DFT results

Cr4MgO8 [R-3m, No. 166] by r2SCAN+U => DOS at the Fermi level 0.14 per eV per atom